Calculated properties

* Gd<sub>3</sub>CuO<sub>6</sub> (P-1): r2SCAN+U stabilisation energy of spiral magnetic order with respect to the lowest-energy collinear order 0.0 meV per magnetic atom, angular deviation δθ from collinearity for the nearest twisted spin pair in the magnetic spiral 0.00 deg, spin-spiral rotation angle per unit length 0 ° per nm
* MnCo<sub>2</sub>Al<sub>3</sub> (P-3m1), double counting: fixed, bands: r2scan, kelvin: 600: r2SCAN+DMFT at 600 K with a fixed double counting sensitivity of the electrical resistivity to a factor-of-ten decrease in the assumed scattering rate 27 %, κ<sub>e</sub>(600 K) from paramagnetic DMFT 11.0 W/(m·K)